Calculated properties

Hole-type charge carriers in ScAl3C3 [P63/mmc, #194] was studied in r2SCAN with spin–orbit coupling (remark: The undoped crystal's own electrons and holes change the coefficient by 10 μV/K or more up to 10¹⁹ per cm³ at 600 K and up to 10²⁰ at 900 K, and the second set's often at heavier doping and lower temperature too. Those values, of which some even have their sign reversed, hang on the gap, and on giving electrons and holes the same relaxation time. r2SCAN usually makes a gap too narrow. HSE06 gives these bands a gap of 0.74 eV), where its Seebeck coefficient at 900 K (doping 1e+20 per cm³) equals 165 μV/K.
Within DFT (r2SCAN), Cu2MnInS4 [I-42m, #121] is found to have a states at the Fermi level of 0.40 per eV per atom.
V2RhIr3 [Cmmm, #65] was studied in DFT (r2SCAN), where its site moments (V) equals 0.55 μB and its site moments (Rh) equals -0.13 μB.
Within SOGGA, IrGaS [Pmn21, #31] is found to have a lowest optical phonon at the zone centre (negative if imaginary) of 95.47 cm⁻¹.
YIr2P [I41/amd] was studied in DFT (r2SCAN), where its states at the Fermi level equals 0.43 per eV per atom.
Within HSE06 with spin–orbit coupling, electrons in LaVO4 [P21/c] is found to have a Seebeck coefficient at 300 K (doping 1e+18 per cm³) of -753 μV/K, a Seebeck coefficient at 300 K (doping 1e+19 per cm³) of -555 μV/K, a Seebeck coefficient at 300 K (doping 1e+20 per cm³) of -357 μV/K and a Seebeck coefficient at 300 K (doping 1e+21 per cm³) of -160 μV/K.
Within r2SCAN+rVV10, Gd2SBr2 [R-3m, #166] is found to have a volume of 26.7 Å³ per atom.
The (11-20) facet of HfZrAg2Ga2 [P-6m2, #187] was studied in DFT (r2SCAN) (remark: on (11−20), with the saddle 0.48 eV below the gas), where its barrier to splitting gaseous NH3 in r2SCAN equals 0.00 eV.
Sr3NiC4 [C2/m, #12] was studied in DFT (r2SCAN), where its shear modulus equals 23.8 GPa, its Young's modulus equals 62.6 GPa, its Poisson ratio equals 0.32, its density equals 4.25 g/cm³, its hydrostatic bulk modulus equals 54.8 GPa and its universal anisotropy index equals 5.6.
Hf2ZrTaN4 [P2/m, #10] was studied in DFT (r2SCAN), where its electrons per atom (filled shells, Hf 5d) equals 2.4, its band centre from the Fermi level (filled shells, Hf 5d) equals -5.10 eV, its electrons per atom (filled shells, Zr 4d) equals 2.6, its band centre from the Fermi level (filled shells, Zr 4d) equals -4.35 eV, its electrons per atom (filled shells, Ta 5d) equals 3.4 and its band centre from the Fermi level (filled shells, Ta 5d) equals -4.11 eV.
Within DFT (r2SCAN), Ba6Mg5Ag [Cmmm, #65] is found to have a unscreened plasma energy of free electrons of 3.35 eV, a least unscreened plasma energy over polarisations of 3.28 eV, a lowest plasmon of 8.44 eV, a sunlight absorbed by an opaque piece of 43 %, a daylight through a 10 nm film of 35 % and a width of hyperbolic range of 0.00 eV.
LaCu2GaP [I4mm, #107] was studied in DFT (r2SCAN), where its unscreened plasma energy of free electrons equals 3.85 eV, its least unscreened plasma energy over polarisations equals 2.98 eV, its lowest plasmon equals 14.57 eV, its interband onset equals 0.37 eV, its sunlight absorbed by an opaque piece equals 48 % and its daylight through a 10 nm film equals 26 %.
the interface of β-Ga2O3 with β-Al0.75In0.25GaO3 (substrate: β-Ga2O3(001)) was studied in a dielectric-dependent hybrid with spin–orbit coupling, where its electron barrier from the first layer into the second equals 0.443 eV, its computed first layer's gap equals 5.04 eV and its computed second layer's gap equals 5.50 eV.
A substitutional Cl impurity at the O site in O1-NiO2 [P-3m1, #164] was studied in r2SCAN+rVV10 with HSE06 band edges, where its transition level above valence band (+1/0) equals 1.67 eV, its transition level below conduction band (+1/0) equals 0.81 eV and its transition level above valence band (0/-1) equals 2.10 eV.
Within DFT (r2SCAN), Hf2Zr7 [P-62m, #189] is found to have a mean Bader charge (Hf) of -0.91 e and a mean Bader charge (Zr) of 0.26 e.
Within DFT (r2SCAN), Aurivillius-phase Bi2W2O9 [Pbcn, #60] is found to have a powder d of 0.00 pm/V and a largest d with pump and harmonic polarised alike of 0.00 pm/V.
TaLi5Zn4 [P4/mmm] was studied in hybrid DFT (HSE06), where its volume equals 15.7 Å³ per atom.
CsTi2Br7 [P21/m, #11] was studied in r2SCAN+U+rVV10, where its volume equals 30.9 Å³ per atom.
Ca2Cd2As3 [C2/m] was studied in DFT (r2SCAN), where its nearest neighbours (As–As) equals 2.51 Å, its nearest neighbours (Cd–As) equals 2.67 Å and its nearest neighbours (Ca–As) equals 2.99 Å.
Within DFT (r2SCAN), BaCrO4 [P21/c, #14] is found to have a bulk over shear modulus of 2.34, a longitudinal sound speed of 4.40 km/s, a transverse sound speed of 2.30 km/s, a mean sound speed of 2.57 km/s, a Debye temperature of 302 K and a minimum lattice thermal conductivity of 0.78 W/(m K).
The N interstitial in MgHgSi2P4 [I-4, #82] was studied in r2SCAN, against HSE06's band edges, where its defect's donor level, below the conduction-band bottom equals 1.60 eV, its defect's acceptor level, above the valence-band top equals 1.16 eV and its defect's deepest level, from the nearer band edge equals 1.04 eV.
Within r2SCAN+rVV10, a neutral Te vacancy in HgTe [F-43m, #216] (Te-rich) (remark: ends as Hg on Te's site beside a vacancy of Hg) is found to have a unrelaxed formation energy of 2.88 eV.
Within DFT (r2SCAN), LaYZn2Ga2 [P-3m1, #164] is found to have a plasma frequency of 3.41 eV, a rms Fermi velocity of 4.57 ×10⁵ m/s, a resistivity times mean free path of 22.1 ×10⁻¹⁶ Ω m², a lowest plasma frequency of 2.27 eV, a highest plasma frequency of 3.86 eV and a resistivity times mean free path along best axis of 18.8 ×10⁻¹⁶ Ω m².
Within MACE-MPA-0 (machine-learned potential), Au2SiO3 [Cc] is found to have an elastic Debye temperature of 194.1 K.